First-principles data

[r2SCAN with HSE06 band edges] cubic Ba2InTaO6 [Fm-3m], Ta antisite on the In site (remark: further charges may be stable): unpaired electron count at charge +2 = 0.00, unpaired electron count at charge +1 = 1, unpaired electron count at charge 0 = 2, unpaired electron count at charge -1 = 3, unpaired electron count at charge -2 = 2, unpaired electron count at charge -3 = 1
[r2SCAN with HSE06 band edges] Mg2HgZnS4 [I-42m], Al on Zn's site (remark: further charges may be stable): unpaired electron count at charge +1 = 0.00, unpaired electron count at charge 0 = 1
[r2SCAN with HSE06 band edges] orthorhombic BaZrF6 [Cmme], F vacancy, Wyck. 16o, x/a = 0.19, y/b = 0.13, z/c = 0.75: unpaired electron count at charge +1 = 0.00, unpaired electron count at charge 0 = 1
[r2SCAN with HSE06 band edges] hexagonal La3CuSiS7 [P6_3], La antisite on the Cu site (remark: further charges may be stable): unpaired electron count at charge +2 = 0.00, unpaired electron count at charge +1 = 1
[r2SCAN with HSE06 band edges] orthorhombic perovskite YScO3, F at the O position, on the 4c site with fractional coordinates (0.44, 0.25, 0.63) (remark: further charges may be stable): unpaired electron count at charge +1 = 0.00, unpaired electron count at charge 0 = 1
[r2SCAN with HSE06 band edges] post-aragonite BaCO3, Cl at the O position, 4e site (0.25, 0.55, 0.63) (remark: further charges may be stable): unpaired electron count at charge +1 = 0.00, unpaired electron count at charge 0 = 1, unpaired electron count at charge -1 = 0.00
[r2SCAN with HSE06 band edges] rhombohedral Ba2NdSbO6 [R-3], N at the O position (remark: further charges may be stable): unpaired electron count at charge +3 = 0.00, unpaired electron count at charge +2 = 1, unpaired electron count at charge 0 = 1, unpaired electron count at charge -1 = 0.00
[r2SCAN+rVV10 with HSE06 band edges] 2H-MoS2, interstitial N: unpaired electron count at charge 0 = 1, unpaired electron count at charge -1 = 0.00
[r2SCAN with HSE06 band edges] monoclinic NaZnPO4 [P2_1/c], native O interstitial: unpaired electron count at charge +1 = 1, unpaired electron count at charge 0 = 0.00, unpaired electron count at charge -1 = 1, unpaired electron count at charge -2 = 0.00
[r2SCAN+rVV10 with HSE06 band edges] tetragonal Mg2TeSe [I-42d], Te vacancy (remark: further charges may be stable): unpaired electron count at charge +2 = 0.00, unpaired electron count at charge 0 = 0.00, unpaired electron count at charge -1 = 1
[r2SCAN with HSE06 band edges] Ca2ScSbO6 [P21/c], Li on Ca's site (remark: further charges may be stable): unpaired electron count at charge 0 = 1, unpaired electron count at charge -1 = 0.00
[r2SCAN with HSE06 band edges] SrCu2GeSe4 [Ama2], N on Se's site, site 4b at 0.25 0.05 0.25 (remark: further charges may be stable): unpaired electron count at charge 0 = 1, unpaired electron count at charge -1 = 0.00